Computed values

r2SCAN+U+rVV10 shifted to the HSE06 gap gives Ag₂VCl₅ in No. 44 a long-wavelength index of refraction of 1.95, an ion-clamped dielectric constant of 3.81, a n(589 nm) of 2.05, a birefringence Δn at long wavelengths of 0.146, a birefringence at 589 nm of 0.220 and a threshold energy for direct absorption of 1 per micrometer of 2.39 eV.